Calculated properties

- ZnIn2S2Se2 (space group No. 1), under 6 GPa pressure: r2SCAN+SOC cell volume per atom 22.9 A^3/atom
- BaAu11 (space group No. 141): DFT (r2SCAN) cell volume per atom 20.2 A^3/atom